Within r2SCAN with HSE06 band edges, As vacancy in LiAsSe2 (Cc) (in the growth that favours it most) is found to have a formation energy in the +3 charge state with the Fermi level at the valence band maximum of 0.97 eV, a formation energy in the +2 charge state with the Fermi level at the valence band maximum of 0.30 eV, a formation energy in the +1 charge state with the Fermi level at the valence band maximum of 0.29 eV, a formation energy in the 0 charge state with the Fermi level at the valence band maximum of 1.09 eV, a formation energy in the -1 charge state with the Fermi level at the valence band maximum of 1.47 eV and a formation energy in the -2 charge state with the Fermi level at the valence band maximum of 2.95 eV. Within r2SCAN+rVV10 shifted to the HSE06 gap, EuSrGeSe4 (Ama2) is found to have a na(589 nm) of 2.52, a b-axis refractive index at 589 nm of 2.57 and a refractive index along the c axis at 589 nm of 2.65. Al6RhIrNb4 (P-3m1) was studied in SCAN (remark: doubtful: it includes the strain energy of another functional's geometry), where its energy of mixing ΔE_mix (reference states: Nb2IrAl3 and Nb2RhAl3, both in space group P63/mmc) equals 0.298 meV/atom. Sn12Ge5 (Fd-3m) (no spin) was studied in r²SCAN, where its ρ equals 4.85 g/cc and its cohesive energy of the solid equals 3.37 eV/atom. Within r²SCAN, ZnPt6Ru (P4/mmm) is found to have an electric field gradient Vzz at Ru of 1.05 ×10²¹ V/m², an EFG asymmetry parameter η at the Ru site of 0.00, a modulus of the ruthenium nuclear quadrupole coupling e²Qq/h of 11.7 MHz, a maximum ruthenium nuclear quadrupole resonance (NQR) frequency of 3.50 MHz, an electric field gradient Vzz at Zn of 0.11 ×10²¹ V/m² and an EFG asymmetry parameter η at the Zn site of 0.00. Within r²SCAN, Er3Sb5O12 (I-43m) is found to have a V/N of 15.3 A^3/atom. Within r²SCAN, Y5O4(SeO3)2Br3 (C2/m) is found to have a mh* (8° from a) of 5.3 mₑ, a b-axis hole mass mh,b of 5.7 mₑ and an effective mass of holes at 8° to the ab-plane normal of 20 mₑ. Within r²SCAN, RuSrSbO6 (P312) (at a temperature of 300 K) is found to have a lattice thermal conductivity along the a axis within a single 100 nm grain of 6.8 W m⁻¹ K⁻¹, a κL along b in a single 100 nm grain of 6.8 W m⁻¹ K⁻¹ and an intragrain lattice thermal conductivity along c for a grain size of 100 nm of 2.9 W m⁻¹ K⁻¹. the double perovskite NbYSr2O6 (010) surface (outermost layer O, subsurface O and SrO, from the bulk band edges) was studied in HSE, where its conduction band minimum below the vacuum level equals 2.23 eV. Within r²SCAN, MgCu2SiSeS3 (Cm) is found to have a formation energy from the elements of -0.79 eV/atom. SrRh2P4O14 (P-1) was studied in r2SCAN shifted to the HSE06 gap, where its refractive index n (λ → ∞) equals 1.83, its high-frequency relative permittivity equals 3.34, its refractive index n (λ = 589 nm) equals 1.86, its long-wavelength refractive-index anisotropy equals 0.072, its birefringence Δn at 589 nm equals 0.089 and its Abbe value equals 29. HgBi3Ba4O12 (R-3) was studied in r2SCAN+rVV10, where its reflectance contrast between polarisations at 555 nm equals 3 points. Within r²SCAN, MnNa2O2 (P-3m1) is found to have a density of electronic states g(E) within roughly 0.2 eV on either side of the Fermi level of 0.437 states/eV per atom, a spin polarisation of the electronic states near the Fermi level of 82.51 % and a highest spin moment of any atom of 3.907 μ_B. GaZn6Au (P-1) was studied in r²SCAN, where its average Au Bader charge equals -0.87 e, its average Zn Bader charge equals 0.15 e and its average Ga Bader charge equals -0.03 e. SrCaBi2B2S8 (Cm) was studied in PET-OMAD-S (machine-learned potential) (remark: doubtful: it relaxed to a cell whose proportions differ from the given one's by over 8%), where its bulk modulus B0 equals 21 GPa. Sr2ScNbO6 (C2/m) was studied in r²SCAN (remark: without LO-TO splitting), where its top zone-centre optical mode equals 819 1/cm. Within r²SCAN, the (011) surface of SrP2O6 (P21/c) (ending in half a plane of O over O, PO, half a plane of O and O) is found to have a computed forbidden gap width at the crystal surface of 4.70 eV. Within r²SCAN, Pu2PdCsS4 (Cmcm) is found to have a plasma frequency of 1.07 eV, a r.m.s. Fermi speed of 1.45 ×10⁵ m/s, an electrical resistivity times electron MFP of 74.1 ×10⁻¹⁶ Ω m², a lowest Drude plasma frequency of 0.19 eV, a maximum plasma energy ħω_p of 1.72 eV and a best-axis ρλ of 30.9 ×10⁻¹⁶ Ω m². PbK2O3 (Cmc2_1) was studied in r²SCAN, where its single-crystal elastic constant C44 equals 22.0 GPa, its single-crystal elastic constant C55 equals 10.4 GPa and its single-crystal elastic constant C66 equals 15.0 GPa. Within GGA-PBEsol, ZrBaN2 (P4/nmm) (4 GPa) (remark: without LO-TO splitting) is found to have a top zone-centre optical mode of 725 1/cm. Within derived from HSE06, and from a hydrogen-like model (on r2SCAN+rVV10's band mass), and from the study of a defect (r2SCAN+rVV10, against HSE06's band edges), a N atom occupying a C lattice site in ordered Ba1.5Sr0.5C3 (P2_1) is found to have a formation energy of the donor in its ionized state for EF at the bottom of the conduction band of 0.41 eV. Within r²SCAN, ErV2Ga4 (I4/mmm) (remark: metallic, and in good metals electrons carry most of the heat) is found to have a K/G of 1.40, a speed of sound (longitudinal) of 5.06 km s⁻¹, a shear wave velocity of 3.06 km s⁻¹, a Debye sound velocity vD of 3.38 km s⁻¹, a Debye temperature θD of 397 K and a κph,min of 0.97 W m⁻¹ K⁻¹. PbGe (Pmma) (at the lattice parameters of SnGe) was studied in HSE, where its computed band gap equals 0.00 eV. TiZr2Te6 (C2/m) was studied in r2SCAN+rVV10, where its modulus of the titanium nuclear quadrupole coupling e²Qq/h equals 14.6 MHz and its maximum titanium nuclear quadrupole resonance (NQR) frequency equals 3.12 MHz.